At the HSE06 with spin–orbit coupling level, holes in Sr3P14 (space group P2_1/c, #14) shows a max. power factor/τ (T = 300 K) of 13 ×10¹⁰ W/(m K² s), a max. power factor/τ (T = 600 K) of 19 ×10¹⁰ W/(m K² s) and a max. power factor/τ (T = 900 K) of 22 ×10¹⁰ W/(m K² s).
According to r2SCAN with spin–orbit coupling, holes in LaY7O12 (space group I212121) has a max. power factor/τ (T = 300 K) of 6.0 ×10¹⁰ W/(m K² s), a max. power factor/τ (T = 600 K) of 7.0 ×10¹⁰ W/(m K² s) and a max. power factor/τ (T = 900 K) of 8.3 ×10¹⁰ W/(m K² s).
At the r2SCAN with spin–orbit coupling level, holes in Ag2Bi2O2SeS (space group P4mm, #99) (remark: The undoped crystal's own electrons and holes change the coefficient by 10 μV/K or more up to 10¹⁸ per cm³ at 600 K and up to 10¹⁹ at 900 K, and the second set's often at heavier doping and lower temperature too. Those values, of which some even have their sign reversed, hang on the gap, and on giving electrons and holes the same relaxation time. r2SCAN usually makes a gap too narrow. HSE06 gives these bands a gap of 0.92 eV) shows a peak thermoelectric power factor per relaxation time at room temperature for a thermopower magnitude of 100 μV/K or more of 18 ×10¹⁰ W/(m K² s).
At the HSE06 with spin–orbit coupling level, holes in BaCuAs (space group P-6m2, #187) shows a max. power factor/τ (T = 300 K) of 4.6 ×10¹⁰ W/(m K² s), a max. power factor/τ (T = 600 K) of 16 ×10¹⁰ W/(m K² s) and a max. power factor/τ (T = 900 K) of 31 ×10¹⁰ W/(m K² s).
At the r2SCAN with spin–orbit coupling level, n-type conduction in MgCd4Te5 (space group I-4m2, #119) shows a max. power factor/τ (T = 300 K) of 1.3 ×10¹⁰ W/(m K² s), a max. power factor/τ (T = 600 K) of 3.6 ×10¹⁰ W/(m K² s) and a max. power factor/τ (T = 900 K) of 6.3 ×10¹⁰ W/(m K² s).
At the HSE06 with spin–orbit coupling level, n-type conduction in Cd2TeSe (space group P-4m2, #115) shows a max. power factor/τ (T = 300 K) of 1.2 ×10¹⁰ W/(m K² s), a max. power factor/τ (T = 600 K) of 3.4 ×10¹⁰ W/(m K² s) and a max. power factor/τ (T = 900 K) of 6.2 ×10¹⁰ W/(m K² s).
According to r2SCAN with spin–orbit coupling, holes in Ba4ZrTi3O12 (space group R-3m) has a max. power factor/τ (T = 300 K) of 5.9 ×10¹⁰ W/(m K² s), a max. power factor/τ (T = 600 K) of 16 ×10¹⁰ W/(m K² s) and a max. power factor/τ (T = 900 K) of 23 ×10¹⁰ W/(m K² s).
At the HSE06 with spin–orbit coupling level, holes in pertechnetyl fluoride (space group P2_1/c, #14) (remark: The holes are so heavy that they may hop rather than move in bands, which the calculation assumes) shows a max. power factor/τ (T = 300 K) of 14 ×10¹⁰ W/(m K² s).
At the HSE06 with spin–orbit coupling level, electrons in LuAlO3 (space group Pnma) shows a peak thermoelectric power factor per relaxation time at room temperature for a thermopower magnitude of 100 μV/K or more of 2.7 ×10¹⁰ W/(m K² s).
According to HSE06 with spin–orbit coupling, n-type conduction in CsCu2Br3 (space group Cmcm, #63) has a max. power factor/τ (T = 300 K) of 2.3 ×10¹⁰ W/(m K² s), a max. power factor/τ (T = 600 K) of 6.4 ×10¹⁰ W/(m K² s) and a max. power factor/τ (T = 900 K) of 11 ×10¹⁰ W/(m K² s).
According to HSE06 with spin–orbit coupling, n-type conduction in Ca3AsBr3 (space group Pm-3m, #221) has a max. power factor/τ (T = 300 K) of 11 ×10¹⁰ W/(m K² s), a max. power factor/τ (T = 600 K) of 32 ×10¹⁰ W/(m K² s) and a max. power factor/τ (T = 900 K) of 58 ×10¹⁰ W/(m K² s).
At the HSE06 with spin–orbit coupling level, n-type conduction in calcium gallate (space group Pna2_1, #33) shows a max. power factor/τ (T = 300 K) of 2.5 ×10¹⁰ W/(m K² s), a max. power factor/τ (T = 600 K) of 7.0 ×10¹⁰ W/(m K² s) and a max. power factor/τ (T = 900 K) of 13 ×10¹⁰ W/(m K² s).
According to HSE06 with spin–orbit coupling, n-type conduction in C20H12FeN8Pt (space group P-1, #2) (remark: The electrons are so heavy that they may hop rather than move in bands, which the calculation assumes) has a max. power factor/τ (T = 300 K) of 2.4 ×10¹⁰ W/(m K² s), a max. power factor/τ (T = 600 K) of 1.5 ×10¹⁰ W/(m K² s) and a max. power factor/τ (T = 900 K) of 1.2 ×10¹⁰ W/(m K² s).
According to r2SCAN with spin–orbit coupling, n-type conduction in SrBiSbO6 (space group P-31c, #163) has a max. power factor/τ (T = 300 K) of 2.8 ×10¹⁰ W/(m K² s), a max. power factor/τ (T = 600 K) of 8.0 ×10¹⁰ W/(m K² s) and a max. power factor/τ (T = 900 K) of 14 ×10¹⁰ W/(m K² s).
At the r2SCAN with spin–orbit coupling level, electrons in Li4Be3(PO4)3Cl (space group P-43n) shows a max. power factor/τ (T = 600 K) of 8.7 ×10¹⁰ W/(m K² s) and a max. power factor/τ (T = 900 K) of 16 ×10¹⁰ W/(m K² s).
According to r2SCAN with spin–orbit coupling, n-type conduction in Al2SnO5 (space group Cmcm, #63) has a max. power factor/τ (T = 300 K) of 2.6 ×10¹⁰ W/(m K² s), a max. power factor/τ (T = 600 K) of 7.3 ×10¹⁰ W/(m K² s) and a max. power factor/τ (T = 900 K) of 13 ×10¹⁰ W/(m K² s).
According to r2SCAN with spin–orbit coupling, holes in Ga7AlAs8 (space group F-43m, #216) has a max. power factor/τ (T = 300 K) of 9.5 ×10¹⁰ W/(m K² s), a max. power factor/τ (T = 600 K) of 34 ×10¹⁰ W/(m K² s) and a max. power factor/τ (T = 900 K) of 61 ×10¹⁰ W/(m K² s).
At the HSE06 with spin–orbit coupling level, holes in caesium trifluoromethoxide (space group P2_1/c, #14) (remark: The holes are so heavy that they may hop rather than move in bands, which the calculation assumes) shows a max. power factor/τ (T = 300 K) of 2.2 ×10¹⁰ W/(m K² s), a max. power factor/τ (T = 600 K) of 2.0 ×10¹⁰ W/(m K² s) and a max. power factor/τ (T = 900 K) of 1.7 ×10¹⁰ W/(m K² s).
At the HSE06 with spin–orbit coupling level, holes in BaGe2S5 (space group Fd-3m, #227) shows a max. power factor/τ (T = 300 K) of 16 ×10¹⁰ W/(m K² s), a max. power factor/τ (T = 600 K) of 28 ×10¹⁰ W/(m K² s) and a max. power factor/τ (T = 900 K) of 36 ×10¹⁰ W/(m K² s).
According to HSE06 with spin–orbit coupling, n-type conduction in 1T-zirconium(IV) sulfide has a max. power factor/τ (T = 300 K) of 25 ×10¹⁰ W/(m K² s), a max. power factor/τ (T = 600 K) of 69 ×10¹⁰ W/(m K² s) and a max. power factor/τ (T = 900 K) of 110 ×10¹⁰ W/(m K² s).
According to r2SCAN with spin–orbit coupling, n-type conduction in MgCdTeSe (space group R3m, #160) has a max. power factor/τ (T = 300 K) of 1.6 ×10¹⁰ W/(m K² s), a max. power factor/τ (T = 600 K) of 4.4 ×10¹⁰ W/(m K² s) and a max. power factor/τ (T = 900 K) of 8.0 ×10¹⁰ W/(m K² s).
At the HSE06 with spin–orbit coupling level, holes in half-Heusler ScPtSb (space group F-43m) shows a max. power factor/τ (T = 300 K) of 4.9 ×10¹⁰ W/(m K² s), a max. power factor/τ (T = 600 K) of 14 ×10¹⁰ W/(m K² s) and a max. power factor/τ (T = 900 K) of 27 ×10¹⁰ W/(m K² s).
According to HSE06 with spin–orbit coupling, n-type conduction in defect chalcopyrite zinc gallium selenide (space group I-4, #82) has a max. power factor/τ (T = 300 K) of 2.0 ×10¹⁰ W/(m K² s), a max. power factor/τ (T = 600 K) of 8.0 ×10¹⁰ W/(m K² s) and a max. power factor/τ (T = 900 K) of 18 ×10¹⁰ W/(m K² s).
According to r2SCAN with spin–orbit coupling, electrons in BaSr2CaSb2O (space group I4mm) has a max. power factor/τ (T = 300 K) of 2.7 ×10¹⁰ W/(m K² s), a max. power factor/τ (T = 600 K) of 7.2 ×10¹⁰ W/(m K² s) and a max. power factor/τ (T = 900 K) of 12 ×10¹⁰ W/(m K² s).
At the r2SCAN with spin–orbit coupling level, electrons in Sr2ZnS3 (space group Pnma) shows a max. power factor/τ (T = 300 K) of 3.5 ×10¹⁰ W/(m K² s), a max. power factor/τ (T = 600 K) of 10 ×10¹⁰ W/(m K² s) and a max. power factor/τ (T = 900 K) of 20 ×10¹⁰ W/(m K² s).
At the HSE06 with spin–orbit coupling level, n-type conduction in Ca3MgSe4 (space group P4/mmm, #123) shows a max. power factor/τ (T = 300 K) of 5.8 ×10¹⁰ W/(m K² s), a max. power factor/τ (T = 600 K) of 21 ×10¹⁰ W/(m K² s) and a max. power factor/τ (T = 900 K) of 44 ×10¹⁰ W/(m K² s).
At the HSE06 with spin–orbit coupling level, holes in CaSb2O4 (space group C2/m, #12) shows a peak thermoelectric power factor per relaxation time at 600 K for a thermopower magnitude of 100 μV/K or more of 16 ×10¹⁰ W/(m K² s).
According to r2SCAN with spin–orbit coupling, electrons in Ba2SrO3 (space group Fddd) has a max. power factor/τ (T = 300 K) of 11 ×10¹⁰ W/(m K² s), a max. power factor/τ (T = 600 K) of 29 ×10¹⁰ W/(m K² s) and a max. power factor/τ (T = 900 K) of 47 ×10¹⁰ W/(m K² s).
According to r2SCAN with spin–orbit coupling, electrons in Ca3Al2P4 (space group C2/c) has a max. power factor/τ (T = 300 K) of 13 ×10¹⁰ W/(m K² s), a max. power factor/τ (T = 600 K) of 29 ×10¹⁰ W/(m K² s) and a max. power factor/τ (T = 900 K) of 41 ×10¹⁰ W/(m K² s).
According to HSE06 with spin–orbit coupling, n-type conduction in Rb2PdI2Br4 (space group I4/mmm, #139) has a max. power factor/τ (T = 300 K) of 12 ×10¹⁰ W/(m K² s), a max. power factor/τ (T = 600 K) of 38 ×10¹⁰ W/(m K² s) and a max. power factor/τ (T = 900 K) of 64 ×10¹⁰ W/(m K² s).
According to HSE06 with spin–orbit coupling, holes in AgIn5Se4S4 (space group P-42m, #111) has a max. power factor/τ (T = 300 K) of 21 ×10¹⁰ W/(m K² s), a max. power factor/τ (T = 600 K) of 40 ×10¹⁰ W/(m K² s) and a max. power factor/τ (T = 900 K) of 51 ×10¹⁰ W/(m K² s).
According to HSE06 with spin–orbit coupling, holes in Na2PdF4 (space group P2_1/c, #14) has a max. power factor/τ (T = 300 K) of 21 ×10¹⁰ W/(m K² s), a max. power factor/τ (T = 600 K) of 31 ×10¹⁰ W/(m K² s) and a max. power factor/τ (T = 900 K) of 36 ×10¹⁰ W/(m K² s).